Computed values

Calculations on Ca2YLuCo4Ge4 (space group C2/m) with optB86b-vdW yield a near-Fermi-level density of states (DOS, window half-width ≈ 0.4 eV) of 0.780 states/eV per atom. Calculations on a Hf_Zr center (8-fold site) in Zr5Pb3 (space group P63/mcm) (5% Hf) with WC yield a near-Fermi-level density of states (DOS, window half-width ≈ 0.4 eV) of 0.725 states/eV per atom.